Simulation summary

compound; symmetry; system; method; remark; result
La2RuAl3; P63/mmc; -; r²SCAN; metallic, and in good metals electrons carry most of the heat; "B/G ratio 1.74; longitudinal sound velocity 4.94 km s⁻¹; shear wave velocity 2.82 km s⁻¹; average sound velocity 3.13 km s⁻¹; ΘD 337 K; amorphous limit of the lattice thermal conductivity 0.77 W/(m·K)"
Ca2Nb2O7; Cmc21; -; r²SCAN; signs depend on the cell's orientation; "SHG coefficient d33 6.98 pm/V; SHG coefficient d31 4.78 pm/V; SHG coefficient d32 1.11 pm/V"
Sc5NiRh4; P4/mmm; -; r²SCAN; -; "elastic shear modulus 54.2 GPa; Young modulus 144 GPa; Poisson ratio 0.33; crystallographic density Dx 7.06 g/cm³; bulk modulus of elasticity 142 GPa; elastic anisotropy (universal index) 0.23"
Ca2BN2F; Pnma; at 300 K; r²SCAN; -; "a-axis κph within one 100 nm crystallite 3.1 W/(m·K); lattice thermal conductivity κL of an individual 100 nm crystallite along the b axis 5.7 W/(m·K); phonon thermal conductivity in the c direction inside one 100 nm grain 2.2 W/(m·K)"
LaTi2Si2N; I4/mmm; -; LDA; -; calculated VBM–CBM gap 0.00 eV
La3Co7B2; C2/m; -; r²SCAN; -; "average QTAIM atomic volume of La 19.2 Å3; average QTAIM atomic volume of Co 13.6 Å3; average QTAIM atomic volume of B 8.7 Å3"
OsSbSe; P21/c; vacancy on the Os sublattice, in the growth that favours it most; r2SCAN with HSE06 band edges; further charges may be stable; defect formation energy at mid-gap 2.14 eV
InI2Br; P1; -; HSE06; -; "calculated min. direct gap 2.74 eV; calculated Eg (with SOC) 2.29 eV; calculated SOC-corrected minimum direct gap 2.41 eV"
stannite Cu2HgGeS4; I-42m; S 2p3/2 core level; HSE06; -; binding energy below the valence band edge 161.37 eV
Rb3Bi2Br9; P21/c; -; r2SCAN+rVV10; -; atomic volume 36.5 Å^3/atom
Ba2Cd2As3; C2/m; -; r2SCAN + spin-orbit coupling; The undoped crystal's own electrons and holes change the coefficient by 10 μV/K or more up to 10¹⁹ per cm³ at 600 K and up to 10¹⁹ at 900 K, and the second set's often at heavier doping and lower temperature too. Those values, of which some even have their sign reversed, hang on the gap, and on giving electrons and holes the same relaxation time. r2SCAN usually makes a gap too narrow. HSE06 gives these bands a gap of 0.65 eV; "intrinsic S at T = 300 K (DOS scattering model) -419 μV K⁻¹; intrinsic S at T = 600 K (DOS scattering model) -150 μV K⁻¹; intrinsic S at T = 900 K (DOS scattering model) -76 μV K⁻¹"
PrPt; Pnma; -; r²SCAN; -; "wavelength at the reflectance minimum 670 nm; R at the reflectance dip 42 %"
NiN2Se2; C2/m; -; r2SCAN + spin-orbit coupling; The undoped crystal's own electrons and holes change the coefficient by 10 μV/K or more up to 10²⁰ per cm³ at 300 K, up to 10²⁰ at 600 K and up to 10²⁰ at 900 K, and the second set's often at heavier doping and lower temperature too. Those values, of which some even have their sign reversed, hang on the gap, and on giving electrons and holes the same relaxation time. r2SCAN usually makes a gap too narrow. HSE06 gives these bands a gap of 0.30 eV; "Seebeck coefficient S of the undoped material at 300 K along the principal axis of lowest conductivity -311 μV K⁻¹; Seebeck coefficient S of the undoped material at 600 K along the principal axis of lowest conductivity -287 μV K⁻¹; Seebeck coefficient S of the undoped material at 900 K along the principal axis of lowest conductivity -257 μV K⁻¹"
HgGa4Sb4Te; R3m; O on the Sb site, site 3a at 0 0 0.05, in the growth that favours it most; r2SCAN+rVV10 with HSE06 band edges; further charges may be stable; "formation energy at the VBM for charge state +1 2.52 eV; formation energy at the VBM for charge state -1 2.64 eV"
CsAuTe3; C2/c; -; r2SCAN+rVV10; -; "electron effective mass me* at 5° to [101] 0.27 m_0; electron mass parallel to the b-axis 0.84 m_0; electron effective mass me* at 2° to [10−1] 1.4 m_0"
SrRh2Ga2; P4/nmm; -; r²SCAN; -; "absorption cross section per particle volume (C_abs/V) for a small sphere immersed in water, 400 to 700 nm 21 μm²/μm³; absorption cross section per particle volume (C_abs/V) for a small sphere immersed in water, 700 to 1350 nm 4.9 μm²/μm³"
rock-salt sodium iodide (110) deposited on hexagonal zinc sulfide (10-10) [4H polytype]; -; -; r2SCAN+rVV10 with HSE06 band edges; -; "VBO (NaI relative to ZnS) -0.0206 eV; CBO (NaI relative to ZnS) 1.01 eV"
Na2Ni3Se4; Fmmm; -; r²SCAN; -; "b-axis hole effective mass 0.77 m_0; mh* (∥ a) 2.1 m_0; c-axis hole mass mh,c 2.2 m_0"
K3Ac2BiS6; C2/m; -; r2SCAN+rVV10; -; "mh* (∥ a) 2.7 m_0; b-axis hole effective mass 2.9 m_0"
Ba3AlF9; Pnma; Ti on the Al site; r2SCAN with HSE06 band edges; -; "number of unpaired electrons in the +1 charge state 0.00; number of unpaired electrons in the 0 charge state 1; number of unpaired electrons in the -1 charge state 2; number of unpaired electrons in the -2 charge state 3; number of unpaired electrons in the -3 charge state 2"
Cs2TlNbS4; C2/m; -; r2SCAN+rVV10; -; "average QTAIM atomic volume of Cs 39.2 Å3; average QTAIM atomic volume of Tl 29.9 Å3; average QTAIM atomic volume of Nb 14.5 Å3; average QTAIM atomic volume of S 36.0 Å3"
Ba2Pt4ZnGe3; P-4m2; -; r²SCAN; -; heat of formation -0.79 eV atom⁻¹
LaBiO2S; P21/m; -; r2SCAN shifted to the HSE06 gap + spin-orbit coupling; -; "refractive index at 589 nm for light polarized along b 2.53; principal refractive index at 589 nm (axis close to the bc-plane normal) 2.57; index of refraction at 589 nm for light polarized 7° from the c-axis 2.67"
ZrMoSi; P-62m; -; PBEsol; -; lowest ω_opt(Γ) (< 0 if imaginary) 119.7 cm^-1